[DFT-r2SCAN] tetragonal Sc2Ir5B2P [P4/mbm]: E above hull = 70 meV/atom, E_coh = 6.76 eV atom⁻¹, density of states at the Fermi energy = 0.21 per eV per atom, bare electronic specific heat coefficient γ = 4.9 mJ/(mol K²), crystallographic density Dx = 13.94 g cm⁻³, spin-orbit-corrected formation energy per atom = -0.793 eV atom⁻¹
[DFT-r2SCAN] tetragonal Y2RuAg [P4/mmm]: E above hull = 81 meV/atom, E_coh = 4.67 eV atom⁻¹, density of states at the Fermi energy = 0.51 per eV per atom, bare electronic specific heat coefficient γ = 4.84 mJ/(mol K²), crystallographic density Dx = 7.50 g cm⁻³